Computed values

Compound & Symmetry & Theory & Result \\
\hline
Zn3InGaO6 & R3m & r²SCAN+D3(BJ) & conventional cell volume (hexagonal axes, Z = 3) 384.2 Å³ \\
HfSn3O8 & P-42m, no. 111 & DFT-r2SCAN & cell volume 135.9 Å³; number of formula units Z 1 \\